First-principles data

With LDA, we obtain for WSrCd2O6 (space group C2/m) a unit cell volume of 267.2 Å³ and a number of atoms in the cell of 20. With PBEsol, we obtain for CdBe3S3Se (space group R3m) a conventional cell volume (hexagonal axes, Z = 3) of 409.8 Å³ and a volume per atom of 17.07 Å³. Calculations on Al3CrO7H2 (space group Cc) with r2SCAN+U yield a cell volume of 406.1 Å³ and a number of formula units Z of 4. Calculations on Li4ZnN2 (space group R-3m) with r2SCAN+D3(BJ) yield a unit cell volume (hexagonal axes) of 212.1 Å³, a number of atoms in the cell of 21 and a volume per atom of 10.10 Å³. Calculations on HgAgPS4 (space group I-4) with r2SCAN yield a unit-cell volume (Z = 2) of 343.0 Å³. Calculations on Hf3Lu8Se18 (space group C2) with r2SCAN+D4 yield a cell volume V of 3084 Å³, a number of atoms in the cell of 116 and a volume per atom of 26.59 Å³. Calculations on GaCu2Mg (space group P4/mmm) with HSE06 yield a volume of the conventional unit cell (4 atoms) of 57.53 Å³. Calculations on A-type Sc2O3 with LAK yield a unit cell volume of 56.80 Å³, a number of formula units Z of 1 and a volume per atom of 11.36 Å³. With r2SCAN+rVV10, we obtain for In2TeSe5 (space group P-3m1) a cell volume V of 209.8 Å³ and a number of formula units Z of 1. Calculations on Sr4GeAs4 (space group P-43n) with r2SCAN+rVV10 yield a volume of the unit cell of 2089 Å³, a number of formula units Z of 8 and a volume per atom of 29.02 Å³. Calculations on NbPtAg3Pd (space group C2/m) with PBEsol yield a unit cell volume (24 atoms) of 383.5 Å³ and a volume per atom of 15.98 Å³. Calculations on In2GeS5 (space group Fddd) with r2SCAN+rVV10 yield a unit-cell volume (Z = 16) of 2900 Å³ and a volume per atom of 22.66 Å³.